First-principles data

[r2SCAN+U] BaMn(SeO4)2 (R-3): 1D u_rms(Ba) at 0 K = 0.042 angstrom, 1D u_rms(Mn) at 0 K = 0.046 angstrom, 1D u_rms(Se) at 0 K = 0.038 angstrom, 1D u_rms(O) at 0 K = 0.065 angstrom
[r2SCAN] ordered Hf0.5Ti0.5O2 (P2/c): 1D u_rms(Hf) at 0 K = 0.028 angstrom, 1D u_rms(Ti) at 0 K = 0.037 angstrom, 1D u_rms(O) at 0 K = 0.053 angstrom
[r2SCAN+rVV10] ordered SrTe0.5Se0.5 (R-3m): 1D u_rms(Sr) at 0 K = 0.044 angstrom, 1D u_rms(Te) at 0 K = 0.040 angstrom, 1D u_rms(Se) at 0 K = 0.045 angstrom
[r2SCAN+rVV10] Ag2ScAlTe4 (I-4): 1D u_rms(Ag) at 0 K = 0.057 angstrom, 1D u_rms(Sc) at 0 K = 0.053 angstrom, 1D u_rms(Al) at 0 K = 0.057 angstrom, 1D u_rms(Te) at 0 K = 0.046 angstrom
[r2SCAN+U] MgNiSiO4 olivine: 1D u_rms(Mg) at 0 K = 0.050 angstrom, 1D u_rms(Ni) at 0 K = 0.039 angstrom, 1D u_rms(Si) at 0 K = 0.040 angstrom, 1D u_rms(O) at 0 K = 0.052 angstrom
[r2SCAN+U] NiCrO(PO4) (C2/c): 1D u_rms(Ni) at 0 K = 0.039 angstrom, 1D u_rms(Cr) at 0 K = 0.035 angstrom, 1D u_rms(P) at 0 K = 0.036 angstrom, 1D u_rms(O) at 0 K = 0.054 angstrom
[r2SCAN] CuCo4AlSe8 (F-43m): 1D u_rms(Cu) at 0 K = 0.047 angstrom, 1D u_rms(Co) at 0 K = 0.037 angstrom, 1D u_rms(Al) at 0 K = 0.049 angstrom, 1D u_rms(Se) at 0 K = 0.037 angstrom
[r2SCAN+rVV10] ordered Ba3As0.5P1.5 (R3): 1D u_rms(Ba) at 0 K = 0.046 angstrom, 1D u_rms(As) at 0 K = 0.052 angstrom, 1D u_rms(P) at 0 K = 0.061 angstrom
[r2SCAN+rVV10] SrCa2As2 (P-3m1): 1D u_rms(Sr) at 0 K = 0.047 angstrom, 1D u_rms(Ca) at 0 K = 0.053 angstrom, 1D u_rms(As) at 0 K = 0.045 angstrom
[r2SCAN] magnesium metasilicate post-perovskite: 1D u_rms(Mg) at 0 K = 0.053 angstrom, 1D u_rms(Si) at 0 K = 0.038 angstrom, 1D u_rms(O) at 0 K = 0.047 angstrom
[r2SCAN] ThTa2O7 (C2/m): 1D u_rms(Th) at 0 K = 0.028 angstrom, 1D u_rms(Ta) at 0 K = 0.026 angstrom, 1D u_rms(O) at 0 K = 0.057 angstrom
[r2SCAN] Cs2Zr(IO3)6 (R-3): 1D u_rms(Cs) at 0 K = 0.046 angstrom, 1D u_rms(Zr) at 0 K = 0.037 angstrom, 1D u_rms(I) at 0 K = 0.038 angstrom, 1D u_rms(O) at 0 K = 0.070 angstrom
[r2SCAN] Heusler Fe2VSi: 1D u_rms(Fe) at 0 K = 0.038 angstrom, 1D u_rms(V) at 0 K = 0.037 angstrom, 1D u_rms(Si) at 0 K = 0.045 angstrom
[r2SCAN] La6MgGe2S14 (P3): 1D u_rms(La) at 0 K = 0.037 angstrom, 1D u_rms(Mg) at 0 K = 0.059 angstrom, 1D u_rms(Ge) at 0 K = 0.040 angstrom, 1D u_rms(S) at 0 K = 0.053 angstrom
[r2SCAN] MgZr(BO3)2 (R-3): 1D u_rms(Mg) at 0 K = 0.051 angstrom, 1D u_rms(Zr) at 0 K = 0.034 angstrom, 1D u_rms(B) at 0 K = 0.051 angstrom, 1D u_rms(O) at 0 K = 0.054 angstrom
[r2SCAN+rVV10] Tl4ThTe4 (C2/m): 1D u_rms(Tl) at 0 K = 0.048 angstrom, 1D u_rms(Th) at 0 K = 0.035 angstrom, 1D u_rms(Te) at 0 K = 0.044 angstrom
[r2SCAN] olivine-type LiInGeO4: 1D u_rms(Li) at 0 K = 0.097 angstrom, 1D u_rms(In) at 0 K = 0.033 angstrom, 1D u_rms(Ge) at 0 K = 0.036 angstrom, 1D u_rms(O) at 0 K = 0.057 angstrom
[r2SCAN] Na2PdO3 (C2/m): 1D u_rms(Na) at 0 K = 0.059 angstrom, 1D u_rms(Pd) at 0 K = 0.029 angstrom, 1D u_rms(O) at 0 K = 0.053 angstrom
[r2SCAN] Mg2B25 (P-4n2): 1D u_rms(Mg) at 0 K = 0.054 angstrom, 1D u_rms(B) at 0 K = 0.051 angstrom
[r2SCAN] h-zirconium ruthenium phosphide (P-62m): 1D u_rms(Zr) at 0 K = 0.035 angstrom, 1D u_rms(Ru) at 0 K = 0.035 angstrom, 1D u_rms(P) at 0 K = 0.045 angstrom
[r2SCAN+U] Cu2Mn3O8 (C2/m): 1D u_rms(Cu) at 0 K = 0.040 angstrom, 1D u_rms(Mn) at 0 K = 0.035 angstrom, 1D u_rms(O) at 0 K = 0.051 angstrom
[r2SCAN] pyrite-type palladium diarsenide: 1D u_rms(Pd) at 0 K = 0.033 angstrom, 1D u_rms(As) at 0 K = 0.037 angstrom
[r2SCAN+rVV10] BaSrSiS4 (P2_1/m): 1D u_rms(Ba) at 0 K = 0.042 angstrom, 1D u_rms(Sr) at 0 K = 0.048 angstrom, 1D u_rms(Si) at 0 K = 0.049 angstrom, 1D u_rms(S) at 0 K = 0.058 angstrom
[r2SCAN] CTAS (CTAS): 1D u_rms(Ca) at 0 K = 0.052 angstrom, 1D u_rms(Al) at 0 K = 0.045 angstrom, 1D u_rms(Ta) at 0 K = 0.029 angstrom, 1D u_rms(Si) at 0 K = 0.042 angstrom, 1D u_rms(O) at 0 K = 0.057 angstrom
[r2SCAN+U] Y2AlVO6 (P2_1/c): 1D u_rms(Y) at 0 K = 0.035 angstrom, 1D u_rms(Al) at 0 K = 0.042 angstrom, 1D u_rms(V) at 0 K = 0.035 angstrom, 1D u_rms(O) at 0 K = 0.053 angstrom
[r2SCAN] EuIr2P2 (P3221): 1D u_rms(Eu) at 0 K = 0.036 angstrom, 1D u_rms(Ir) at 0 K = 0.029 angstrom, 1D u_rms(P) at 0 K = 0.043 angstrom
[r2SCAN+U] NaV(SO4)2 (C2/m): 1D u_rms(Na) at 0 K = 0.077 angstrom, 1D u_rms(V) at 0 K = 0.041 angstrom, 1D u_rms(S) at 0 K = 0.042 angstrom, 1D u_rms(O) at 0 K = 0.063 angstrom
[r2SCAN+rVV10] BaCuS3 (P2_1): 1D u_rms(Ba) at 0 K = 0.043 angstrom, 1D u_rms(Cu) at 0 K = 0.051 angstrom, 1D u_rms(S) at 0 K = 0.057 angstrom
[r2SCAN] FePS (P21/c): 1D u_rms(Fe) at 0 K = 0.033 angstrom, 1D u_rms(P) at 0 K = 0.042 angstrom, 1D u_rms(S) at 0 K = 0.040 angstrom
[r2SCAN] gadolinium aluminate perovskite: 1D u_rms(Gd) at 0 K = 0.030 angstrom, 1D u_rms(Al) at 0 K = 0.041 angstrom, 1D u_rms(O) at 0 K = 0.052 angstrom
[r2SCAN+U] Co2(OH)3Br (C2/m): 1D u_rms(Co) at 0 K = 0.045 angstrom, 1D u_rms(O) at 0 K = 0.060 angstrom, 1D u_rms(H) at 0 K = 0.138 angstrom, 1D u_rms(Br) at 0 K = 0.047 angstrom
[r2SCAN] Pt5InSi (P4/mmm): 1D u_rms(Pt) at 0 K = 0.030 angstrom, 1D u_rms(In) at 0 K = 0.036 angstrom, 1D u_rms(Si) at 0 K = 0.045 angstrom